Calculations on trigonal Cd₄Zn₂Se₅Te (No. 156) with Stillinger-Weber (force field) (remark: without LO-TO splitting) yield a top zone-centre optical mode of 311 cm-1.
Calculations on monoclinic Cu₂HgSiSe₃S (No. 8) (temperature: 300 K) with r²SCAN yield a frequency at which the normalised accumulated lattice thermal conductivity reaches 50% of 23 cm-1 and a frequency at which the normalised accumulated lattice thermal conductivity reaches 90% of 78 cm-1.